Computed values

Q: What does r2SCAN give for PbGe(BO₃)₂ in R3̄, #148?
A: The mean Bader charge on lead atoms is 1.53 e, the mean Bader charge on germanium atoms is 2.64 e, the mean Bader charge on boron atoms is 2.42 e and the mean Bader charge on oxygen atoms is -1.50 e.

Q: What does r2SCAN give for Li4Al3Si3O12Cl in P-43n?
A: The mean Bader charge on lithium atoms is 0.91 e, the mean Bader charge on aluminum atoms is 2.57 e, the mean Bader charge on silicon atoms is 3.33 e, the mean Bader charge on oxygen atoms is -1.70 e and the mean Bader charge on chlorine atoms is -0.90 e.

Q: What does r²SCAN+U give for RaNp₂F₁₁ in Ibam, #72?
A: The mean Bader charge on radium atoms is 1.83 e, the mean Bader charge on neptunium atoms is 2.99 e and the mean Bader charge on fluorine atoms is -0.71 e.

Task: estimate the r²SCAN+rVV10 result for Rb₃Ce₂MgS₆ in C2/m, #12.
Answer: mean Bader charge on rubidium atoms 0.80 e, mean Bader charge on cerium atoms 1.96 e, mean Bader charge on magnesium atoms 1.71 e and mean Bader charge on sulfur atoms -1.34 e

Task: estimate the r2SCAN result for PuMg₂H₇ in P4₁2₁2, #92.
Answer: mean Bader charge on plutonium atoms 1.71 e, mean Bader charge on magnesium atoms 1.69 e and mean Bader charge on hydrogen atoms -0.73 e

Q: What does r2SCAN give for Y2Pd7Al12 in P-6?
A: The mean Bader charge on yttrium atoms is 1.72 e, the mean Bader charge on palladium atoms is -3.00 e and the mean Bader charge on aluminum atoms is 1.46 e.

Q: What does r²SCAN+rVV10 give for C₁₅H₁₄F₂N₂Si in P1̄, #2?
A: The mean Bader charge on nitrogen atoms is -0.58 e, the mean Bader charge on hydrogen atoms is 0.06 e, the mean Bader charge on silicon atoms is 3.12 e, the mean Bader charge on carbon atoms is -0.07 e and the mean Bader charge on fluorine atoms is -0.88 e.

Task: estimate the r2SCAN result for La₂IrPt₃Al₄ in P4̄m2, #115.
Answer: mean Bader charge on lanthanum atoms 1.62 e, mean Bader charge on iridium atoms -2.09 e, mean Bader charge on platinum atoms -2.82 e and mean Bader charge on aluminum atoms 1.83 e